Calculated properties

NiTe (P42/m) / r2SCAN+rVV10 / conventional cell volume: 334.2 Å³ / number of atoms in the cell: 16